Calculated properties

| formula | symmetry | method | result |
|---|---|---|---|
| LaOPZn | P4/nmm, #129 | DFT-r2SCAN | D_calc 5.75 g/cm^3; E_compound − E_competing phases -111 meV atom⁻¹; crystal binding energy relative to isolated atoms 5.00 eV per atom |
| Ca2HgNSb | P4/mmm | DFT-PBEsol | atomic volume 21 A^3/atom |